First-principles data

Crystal & Space group & Theory & Volume [Å³/atom] \\
\hline
orthorhombic ZnZr$_3$O & Cmcm, orthorhombic & r2SCAN meta-GGA & 16.9 \\